DFT results

| crystal | space group | functional | calculated VBM–CBM gap [eV] |
|---|---|---|---|
| K2MnVF6 | Fm-3m | r2SCAN+U | 2.30 |